Simulation summary

## TiPt2Cu (space group I4/mmm)
DFT (r2SCAN) results
interband contribution to ε2 at 0.5 eV: 3.7
interband contribution to ε2 at 0.75 eV: 7.3
interband contribution to ε2 at 1 eV: 15
interband contribution to ε2 at 1.25 eV: 27
interband contribution to ε2 at 1.5 eV: 30
interband contribution to ε2 at 2 eV: 30

## InGa6Sn (space group Amm2)
DFT (r2SCAN) results
interband contribution to ε2 at 3 eV: 7.8
interband contribution to ε2 at 5 eV: 1.8